| Crystal | Symmetry | Theory | Remark | Result |
|---|---|---|---|---|
| C10H6I6N2O2 | P-1, triclinic | SevenNet-0+D3(BJ) (machine-learned potential) | doubtful: it relaxed to a cell whose proportions differ from the given one's by over 8% | unit cell volume (Z = 1) 452.1 Å³; volume per atom 17.39 Å³ |
| C3Cl3N3 | C2/c, monoclinic | SevenNet-0+D3(BJ) (machine-learned potential) | - | unit cell volume (36 atoms) 625.8 Å³; volume per atom 17.38 Å³ |
| Mo2N | P42/mnm | WC | - | unit cell volume 73.74 Å³; number of formula units Z 2 |
| Mg3Zn3S2Se4 | P3m1, trigonal | HSE06 hybrid DFT | - | unit cell volume 281.4 Å³; number of formula units Z 1 |